DFT results

| formula | symmetry | case | theory | θD^el [K] |
|---|---|---|---|---|
| Cr2InB2 | Cmmm | - | GGA-PBEsol | 543.4 |
| In2NiIr2Zr3Mg | Amm2 | - | GGA-PBEsol | 293.9 |
| KLuTe2 | R-3m | - | GGA-PBEsol | 187.4 |
| V2Hf2N3 | Imm2 | - | GGA-PBEsol | 518.8 |
| CdV2O6 | Amm2 | - | GGA-PBEsol | 227.2 |
| Rb2HCl | P4/mmm | - | DFT-LDA | 188.3 |
| AlIn2NAs2 | Imm2 | - | PET-OMat-S (machine-learned potential) | 191.3 |
| Cu2MnSiS3Se | Cm | on the lattice of Cu2CdSiS3Se | GGA-PBEsol | 326.8 |
| Cu3Ni2Y2 | C2/m | - | GGA-PBEsol | 301.6 |
| YBiO2S | P3m1 | - | GGA-PBEsol | 357.2 |
| B2Al2NP3 | C2 | - | GGA-PBEsol | 763.4 |
| TaNb4ZrGe4 | P4/m | - | SevenNet-l3i5 (machine-learned potential) | 351.3 |